First-principles data

compound	symmetry	case	method	remark	result
tetragonal CuPt$_3$Zr$_2$Si$_4$	P$\bar{4}$m2, No. 115	-	r2SCAN meta-GGA	-	DOS at the Fermi level (SOC included) 0.29 per eV per atom; cohesion energy calculated with SO coupling 5.80 eV per atom
Pt2S3	R-3m	-	r²SCAN+rVV10	-	worst-axis ρ$_{0λ}$ 500 ×10⁻¹⁶ Ω m²
monoclinic Mg$_2$Ge$_2$As$_3$P	C2, No. 5	-	r²SCAN + spin-orbit coupling	-	undoped thermopower S at 900 K with relaxation time inversely proportional to the DOS -181 μV/K
orthorhombic AlScCa$_2$S$_5$	Cmc2$_1$, No. 36	-	r2SCAN meta-GGA	-	main component V$_{zz}$ of the EFG tensor at Sc 0.58 ×10²¹ V/m²; EFG asymmetry parameter η at the Sc site 0.12; size of the Sc NMR quadrupolar coupling C$_Q$ 3.10 MHz; frequency of the uppermost Sc NQR line 0.664 MHz; main component V$_{zz}$ of the EFG tensor at Al -1.64 ×10²¹ V/m²; EFG asymmetry parameter η at the Al site 0.79
cubic tin	Fm$\bar{3}$m, No. 225	-	r2SCAN meta-GGA	-	tin 5s density of states at the Fermi energy per eV per tin atom 0.084; tin 5p density of states at the Fermi energy per eV per tin atom 0.41
LiCrHfS4	Imma	-	r²SCAN shifted to the HSE06 gap	-	long-wavelength limit of the optical refractive index n$_∞$ 2.65; electronic dielectric constant 7.02; n(589 nm) 3.00; long-wavelength Δn 0.048; double refraction for 589 nm light 0.158; direct optical absorption onset E$_{onset}$ at 1 μm⁻¹ 2.22 eV
trigonal Al$_3$Pt$_2$	P$\bar{3}$m1, No. 164	-	r2SCAN meta-GGA	-	interband ε$_2$ at 3 eV 11; interband ε$_2$ at 5 eV 7.8
ZnScGaO4	R3m	-	r2SCAN meta-GGA	signs depend on the cell's orientation	r$_{33}$ 1.50 pm/V; r$_{22}$ 0.50 pm/V; r$_{51}$ -0.29 pm/V; r$_{13}$ 0.29 pm/V
monoclinic Ca$_3$SiO$_4$Cl$_2$	P2$_1$/c, No. 14	-	r2SCAN meta-GGA	-	C$_{44}$ 33.0 GPa; C$_{55}$ 29.0 GPa; C$_{66}$ 23.7 GPa; C$_{15}$ 1.9 GPa; C$_{25}$ 1.6 GPa; C$_{35}$ -9.0 GPa
CsCrV₂O₇	No. 13	-	r2SCAN meta-GGA	the magnetic order is undecided	net magnetization 0.27 μ_B/atom
orthorhombic PtScMg	Cmcm, No. 63	-3% biaxial strain in the (001) plane	DFT (PBEsol)	without LO-TO splitting	maximum zone-center phonon frequency (no LO-TO splitting) 364 cm-1
Cu₂ZnGeS₂Se₂	I4̄2m	random alloy	HSE06 hybrid DFT	-	calculated bandgap bowing coefficient b 0.11 eV
triple perovskite Ir$_2$Ba$_3$NaO$_9$	P6$_3$/mmc, No. 194	-	r2SCAN meta-GGA	-	B/G ratio 2.71; longitudinal sound velocity v$_L$ 4.29 km/s; transverse speed of sound 2.13 km/s; average elastic wave velocity v$_m$ 2.40 km/s; Debye temperature T$_D$ 293 K; minimum lattice thermal conductivity 0.80 W/mK
orthorhombic UAuRbSe$_3$	Cmcm, No. 63	Rb 3d5/2	HSE06 hybrid DFT	-	core-level-to-VBM binding energy difference 108.11 eV
triclinic C$_{11}$H$_{11}$BrO$_2$	P$\bar{1}$, No. 2	-	HSE06 hybrid DFT	-	calculated smallest direct gap 3.61 eV; calculated band gap including spin-orbit coupling 3.57 eV
triclinic C$_8$H$_6$CrO$_4$	P$\bar{1}$, No. 2	-	r²SCAN+rVV10	-	C$_{44}$ 5.5 GPa; C$_{55}$ 7.3 GPa; C$_{66}$ 2.6 GPa; C$_{14}$ -0.3 GPa; C$_{15}$ 0.3 GPa; C$_{16}$ -1.5 GPa
1L MoSSe (Se side down)/Au(111) interface	-	-	r²SCAN+rVV10	-	ideal work of separation (unrelaxed) 0.620 J m⁻²; interlayer spacing at the contact 2.985 Å; work function Φ of the contact 5.340 eV; vacuum-level shift ΔE$_{vac}$ upon sheet adsorption -0.036 eV
BaSc2S4O12	P-1	on the lattice of BaSc2Se4O12	r2SCAN meta-GGA	doubtful	hole eff. mass (directional harmonic avg.) 2.000 mₑ
tetragonal Ag$_2$MgCa$_3$	P4/mmm, No. 123	-	r²SCAN+SOC	-	atomic volume 27.1 Å^3/atom
Sr2CaBiN	P4/mmm	-	r²SCAN+rVV10	-	average atomic basin volume of strontium from Bader analysis 19.8 Å^3; average atomic basin volume of calcium from Bader analysis 15.5 Å^3; average atomic basin volume of bismuth from Bader analysis 56.2 Å^3; average atomic basin volume of nitrogen from Bader analysis 21.1 Å^3
orthorhombic MnSr$_2$BaSe$_4$	Cmcm, No. 63	-	r²SCAN+rVV10	-	m*$_h$,∥c 0.64 mₑ; a-axis hole effective mass 4.3 mₑ; hole effective mass along the b axis 17 mₑ
Ti$_{0.5}$Ta$_{0.26}$Zr$_{0.24}$O$_{2.13}$ glass	-	-	r²SCAN+rVV10	a learned potential made the glass	mass density 5.56 g/cm³
hexagonal AgSrP	P6$_3$/mmc, No. 194	-	HSE06 + spin-orbit coupling	-	Seebeck coefficient α at 600 K without doping 392 μV/K; Seebeck coefficient α at 900 K without doping 274 μV/K
cubic thulium titanate	Fd$\bar{3}$m, No. 227	$\mathrm{Mg_{Tm}}$ center, in the growth that favours it most	r²SCAN with HSE06 band edges	-	formation energy ΔE$_f$ with the Fermi level at the center of the bandgap 0.34 eV
trigonal AlInN$_2$	P3m1, No. 156	at 2 GPa	r2SCAN meta-GGA	-	wavenumber of the lowest-lying optical phonon at the Brillouin zone centre (negative if imaginary) 150.2 cm-1; direction-averaged lattice contribution to the thermal conductivity at 300 K 96.24 W/mK; κ$_{lat}$ ⊥ c at 300 K 104.6 W/mK; κ$_L$ along the c axis at 300 K 79.52 W/mK; Tr(κ$_L$)/3 at 300 K with zero isotopic mass variance 97.36 W/mK
trigonal Np$_2$AcCs$_3$O$_9$	P$\bar{3}$m1, No. 164	-	HSE06 hybrid DFT	-	calculated energy gap 3.46 eV
orthorhombic TiNbSi$_2$	Amm2, No. 38	-	SG4	-	average DOS within approximately ±0.2 eV of the Fermi level 0.588 states/eV per atom; average Fermi velocity 3.880 10⁵ m/s; unscreened plasma energy averaged over polarisation directions 4.375 eV; directionally averaged resistivity–mean free path product 11.71 10⁻¹⁶ Ω m²
monoclinic Tl$_4$S$_3$	P2$_1$/c, No. 14	-	r²SCAN+rVV10	-	average partial charge on thallium by Bader partitioning 0.65 e; average partial charge on sulfur by Bader partitioning -0.86 e
rhombohedral UIn$_3$Na$_3$Se$_8$	R$\bar{3}$m, No. 166	-	r²SCAN+rVV10	-	calculated smallest direct gap 0.42 eV
rhombohedral Sn$_3$CdSe$_4$	R$\bar{3}$m, No. 166	(10$\bar{1}$0) facet, 4.8 Å film	DFT (PBEsol)	doubtful: the cells may differ in a second way, such as a distortion that only some of them made, so their differences needn't come from the stated change	distance between the top and bottom atomic planes of the slab 5.771 Å
orthorhombic sodium iodate	Pnma, No. 62	-	DD-RSH-CAM with spin-orbit coupling	-	calculated DD-RSH-CAM E$_g$(min. direct) − E$_g$(fundamental) 0.23 eV
orthorhombic CuTe(001)/orthorhombic SiS$_2$(010) interface	-	-	r²SCAN+rVV10	-	minimum interfacial distance 3.74 Å; potential step due to the interface dipole -0.03 eV